crystal, space group, functional, result
La2Fe2O7, Fd-3m, r2SCAN, dNN(Fe–O) 1.97 Å; dNN(La–O) 2.24 Å
Os2AgF12, P-1, r²SCAN+rVV10, dNN(Os–F) 1.84 Å; dNN(Ag–F) 2.25 Å
RuAgF5, C2/c, r2SCAN, dNN(Ru–F) 1.88 Å; dNN(Ag–F) 2.41 Å
Pd2KO3, R-3m, r2SCAN, dNN(Pd–O) 2.03 Å; dNN(K–O) 2.66 Å
Na3MoP2O8, P-3m1, r²SCAN+U, dNN(P–O) 1.49 Å; dNN(Mo–O) 2.10 Å; dNN(Na–O) 2.15 Å
Te2Se, Cmcm, r²SCAN+rVV10, dNN(Te–Se) 2.81 Å
C4H8BNaO4, C2/c, r²SCAN+rVV10, dNN(H–C) 1.09 Å; dNN(C–O) 1.42 Å; dNN(B–O) 1.46 Å; dNN(Na–O) 2.34 Å
Pt4Pd4Te, I4/mmm, r2SCAN, nearest-neighbour spacing d(Pt–Pt) 2.78 Å; nearest-neighbour spacing d(Pd–Pd) 2.80 Å; dNN(Pd–Te) 2.82 Å
AlZn2Sc, P4/mmm, r2SCAN, dNN(Sc–Zn) 2.85 Å; dNN(Zn–Al) 2.85 Å
AlGaPd2Ca2, Ibam, r2SCAN, dNN(Pd–Al) 2.52 Å; dNN(Pd–Ga) 2.57 Å; dNN(Ca–Pd) 3.19 Å
VScY2O6, R3, r²SCAN+U, dNN(V–O) 2.01 Å; dNN(Sc–O) 2.05 Å; dNN(Y–O) 2.23 Å
Al2SnBr8, C2/m, r²SCAN+rVV10, dNN(Al–Br) 2.27 Å; dNN(Sn–Br) 2.98 Å
Ca5Cu4, P21/c, r2SCAN, nearest-neighbour spacing d(Cu–Cu) 2.39 Å; dNN(Ca–Cu) 2.92 Å
Al3Au3Sr, P2_1/m, r2SCAN, dNN(Au–Al) 2.51 Å; dNN(Sr–Au) 3.16 Å
In5ZnS8, F-43m, r2SCAN, dNN(Zn–S) 2.41 Å; dNN(In–S) 2.50 Å
FrSrAt3, Cmcm, r²SCAN+rVV10, dNN(Sr–At) 3.33 Å; dNN(Fr–At) 4.01 Å
FeV3P6O24, R3, r²SCAN+U, dNN(P–O) 1.50 Å; dNN(V–O) 1.81 Å; dNN(Fe–O) 1.98 Å
Al4Ga3Ba2Ge, P-4m2, r2SCAN, dNN(Ga–Al) 2.64 Å; dNN(Al–Ge) 2.66 Å; dNN(Ba–Ga) 3.51 Å
K2HfTiO5, Cmc21, r2SCAN, dNN(Ti–O) 1.72 Å; dNN(Hf–O) 2.00 Å; dNN(K–O) 2.58 Å
SrK2F6, P-1, r2SCAN, nearest-neighbour spacing d(F–F) 1.60 Å; dNN(Sr–F) 2.40 Å; dNN(K–F) 2.61 Å
Au2MgCa, R-3m, r2SCAN, dNN(Mg–Au) 2.77 Å; dNN(Ca–Au) 3.03 Å
FeZnCuLaO6, Pc, r²SCAN+U, dNN(Fe–O) 1.80 Å; dNN(Cu–O) 1.83 Å; dNN(Zn–O) 1.99 Å; dNN(La–O) 2.29 Å
phosphophyllite (Zn2Fe(PO4)2·4H2O), -, r²SCAN+U, dNN(H–O) 0.97 Å; dNN(P–O) 1.52 Å; dNN(Zn–O) 1.90 Å; dNN(Fe–O) 2.13 Å
Sn2Ca5Sb, I4/mcm, r2SCAN, nearest-neighbour spacing d(Sn–Sn) 2.93 Å; dNN(Ca–Sn) 3.21 Å; dNN(Ca–Sb) 3.42 Å
Zn3AuNi2, P4/mmm, r2SCAN, dNN(Ni–Zn) 2.48 Å; nearest-neighbour spacing d(Au–Au) 2.75 Å
ZrP2S8, P-4n2, r²SCAN+rVV10, dNN(P–S) 1.99 Å; nearest-neighbour spacing d(S–S) 2.06 Å; dNN(Zr–S) 2.60 Å
RbFrI2, R-3m, r²SCAN+rVV10, dNN(Rb–I) 3.67 Å; dNN(Fr–I) 3.89 Å
Ga3Cu4Y2Ge, P-4m2, r2SCAN, dNN(Cu–Ga) 2.37 Å; dNN(Cu–Ge) 2.45 Å; dNN(Y–Ga) 3.13 Å
Sn3Pd2RhYLa2, Amm2, r2SCAN, dNN(Rh–Sn) 2.77 Å; dNN(Pd–Sn) 2.87 Å; dNN(Y–Rh) 3.02 Å; dNN(La–Pd) 3.09 Å
Ru2ScBa3O9, P-3m1, r2SCAN, dNN(Ru–O) 1.95 Å; dNN(Sc–O) 2.10 Å; dNN(Ba–O) 2.85 Å
Ga4PtRu2, I4/mmm, r2SCAN, dNN(Pt–Ga) 2.59 Å; dNN(Ru–Ga) 2.59 Å
CuMn2Sb3, P-4m2, r2SCAN, dNN(Cu–Sb) 2.71 Å; dNN(Mn–Cu) 2.81 Å; dNN(Mn–Sb) 2.81 Å